| Formula | Space group | Theory | Result |
|---|---|---|---|
| Na₃LiCl₄ | P4̄3m | MACE-MPA-0 (machine-learned potential) | unit-cell volume 226.8 Å³; number of atoms in the cell 8 |
| MnSiO₃ | P2₁/c | RPBE | conventional cell volume (40 atoms) 618.4 Å³; volume per atom 15.46 Å³ |
| LuYO₃ | Pnma | r2SCAN | unit cell volume 269.4 Å³; number of atoms in the cell 20; volume per atom 13.47 Å³ |
| LiIrBe₂ | Fm3̄m | r2SCAN+rVV10 | cell volume V 162.9 Å³; number of atoms in the cell 16 |